Simulation summary

According to r²SCAN, LuPd2Ag (C2/m) has a cell volume V (8 atoms) of 137.8 Å³.
At the GGA-PBEsol level, lanthanum scandium aluminum oxide (La2ScAlO6) (#148) shows a cell volume V (hexagonal axes, Z = 3) of 355.4 Å³ and a volume per atom of 11.85 Å³.
At the r2SCAN+rVV10 level, KBa8Ag7Te8F8 (#119) shows a cell volume V (Z = 2) of 1620 Å³.
According to r2SCAN+rVV10, C3HO6Tb (#62) has a cell volume V (Z = 4) of 480.0 Å³.